{"compound": "Li₂O₁₇Sr₈", "space_group": "I4/mmm, #139", "method": "r2SCAN meta-GGA", "volume of the unit cell [Å³]": 724.7, "number of atoms in the cell": 54, "volume per atom [Å³]": 13.42}
{"compound": "Re₃Se₂Te₄", "space_group": "P3m1, #156", "method": "r2SCAN+D3(BJ)", "conventional cell volume [Å³]": 225.0, "number of formula units Z": 1}
{"compound": "RuCoPdNiSi8", "space_group": "Cm", "method": "DFT (PBE)", "unit-cell volume (24 atoms) [Å³]": 348.9}
{"compound": "UCuBi2", "space_group": "P4/nmm", "method": "DFT-LDA", "remark": "not the ground state", "unit cell volume [Å³]": 181.6, "number of atoms in the cell": 8}